DFT results

Bi2Se6Sr (P-31m) was studied in SCAN, where its DOS within ~0.2 eV of E_F equals 0.425 states/eV per atom. The (01-12) surface plane of Co3IrZr2 (R-3m) (outermost layer half a plane of Co, subsurface Zr) was studied in r²SCAN, where its surface formation energy equals 2.29 J/m2. Within r2SCAN+rVV10, Br2Cl2Np (Cmmm) is found to have a formation energy relative to the convex hull of 23 meV/atom, a cohesive energy E_c of 3.97 eV/atom, a density ρ of 4.91 g cm⁻³ and a formation energy per atom including spin-orbit coupling of -1.862 eV/atom. Al substituting for Mn in AlB2-type MnB2 (P6/mmm) (1 in 8) was studied in r2SCAN+rVV10 (remark: not the ground state), where its DOS within ~0.4 eV of E_F equals 0.353 states/eV per atom, its spin polarization near the Fermi level equals 49.62 %, its total spin magnetic moment of the cell equals 20.47 μB and its maximum local spin moment equals 3.136 μB. Within HSE06, Ag2CuTaTe4 (P-42m) is found to have a calculated direct gap E_g^dir of 2.23 eV and a calculated E_g (with SOC) of 1.66 eV. Au3Ga2Mg3 (C2/m) was studied in r²SCAN, where its shear elastic modulus equals 20.3 GPa, its Young's modulus equals 56.3 GPa, its Poisson's ratio σ equals 0.38, its density ρ equals 9.45 g cm⁻³, its bulk modulus B equals 81.1 GPa and its universal anisotropy index A^U equals 1.8. Within HSE06, SrZn3Ti4O12 (Im-3) is found to have a calculated direct gap E_g^dir of 3.55 eV and a calculated E_g (with SOC) of 3.55 eV. yttrium orthoaluminate (100) covered by rubidium iodide (110) was studied in r2SCAN+rVV10, where its W_sep equals 0.752 J/m2, its shortest nearest-neighbor distance across the interface equals 2.89 Å and its interfacial dipole energy equals -0.667 eV. Within r2SCAN + spin-orbit coupling, C14H12O8S4 (P-1) is found to have an electronic band gap at the r2SCAN+SOC level of 0.90 eV. Within r2SCAN+rVV10, AlNbO8Sr4 (P2_1/c) is found to have a density ρ of 4.93 g cm⁻³, an energy relative to the most stable decomposition products of 18 meV/atom and a cohesive energy E_c of 6.19 eV/atom. Bi3F5O2 (Pnma) was studied in r²SCAN (remark: has imaginary modes; without LO-TO splitting), where its maximum zone-center phonon frequency (no LO-TO splitting) equals 522 cm^-1. Al replacing Ge in GeSi6Sn (P3m1) (1 in 4) was studied in PET-MAD-S 1.6 (machine-learned potential), where its energy of substitution equals 0.56 eV.